According to rVV10, Nb2WReS8 (space group Pmm2, No. 25) (with the lattice vectors of Nb2WReSe8) has a near-Fermi-level density of states (DOS, window half-width ≈ 0.4 eV) of 0.497 states/eV per atom, a spin polarisation near the Fermi level of -5.81 %, a G_H of 18.16 GPa, a polycrystalline Young's modulus (Hill) of 43.11 GPa and a polycrystalline Poisson's ratio ν (Hill average) of 0.187.

According to r²SCAN, Pt7GaGe2Bi2 (space group I4/mmm) has a Ge-site V_zz of -9.14 ×10²¹ V/m², a quadrupole asymmetry parameter for germanium of 0.00, a Ge NQCC (absolute value) of 43.3 MHz, a frequency of the uppermost Ge NQR line of 7.22 MHz, a Bi-site V_zz of -6.24 ×10²¹ V/m² and a quadrupole asymmetry parameter for bismuth of 0.00.

According to r²SCAN, Be2SnSiAs4 (space group I-4, No. 82) (T = 300 K) has a frequency at 50% cumulative lattice thermal conductivity of 56 cm⁻¹ and a frequency at 90% cumulative lattice thermal conductivity of 130 cm⁻¹.

At the HSE06 level, Sr2Ca2Sb2O (space group I4/mmm, No. 139) shows a calculated band gap of 1.43 eV.

At the r²SCAN level, Ni3Ir (space group Pnma) shows a saturation magnetic polarisation J_s of 0.67 T and a spin polarization at the Fermi level of -53 %.

According to PBEsol, W2AlC (space group P6_3/mmc, No. 194) ((10-10) biaxial strain, ε = -2.25%) (remark: without LO-TO splitting) has a highest phonon wavenumber at q = 0 (without LO–TO splitting) of 726 cm⁻¹.

At the r²SCAN level, AgMgCr4Se8 (space group F-43m, No. 216) shows a heat of formation of -0.84 eV per atom.

At the r2SCAN+U level, La2MgVO6 (space group P21/c) shows an energy offset ΔE to the next same-spin valence band of 0.00 eV.

At the r2SCAN+rVV10 level, Y2BiSb (space group R-3m, No. 166) shows an Y 4d projected DOS at the Fermi level (states/eV per Y atom) of 0.14, a Bi 6s projected DOS at the Fermi level (states/eV per Bi atom) of 0.00, a Bi 6p projected DOS at the Fermi level (states/eV per Bi atom) of 0.093, a Sb 5s projected DOS at the Fermi level (states/eV per Sb atom) of 0.00 and a Sb 5p projected DOS at the Fermi level (states/eV per Sb atom) of 0.077.

At the r2SCAN+rVV10 level, Na2Bi2PaSe6 (space group C2/m, No. 12) shows a bismuth 6s occupation number per atom of 2.0, a barycentre of the filled part of the Bi 6s band referenced to the valence band edge E_v of -11.18 eV, a bismuth 6p occupation number per atom of 2.2, a protactinium 6d occupation number per atom of 2.4, a protactinium 5f occupation number per atom of 1.8 and a barycentre of the filled part of the Pa 5f band referenced to the valence band edge E_v of -0.98 eV.

At the r²SCAN level, NbMn2Pt3 (space group P4/mmm, No. 123) shows a largest sphere-integrated spin magnetic moment of 4.05 μB.

According to HSE06, Y2AgAuTe (space group P-6m2, No. 187) (at 1.5 gigapascals) has a calculated band gap of 0.00 eV.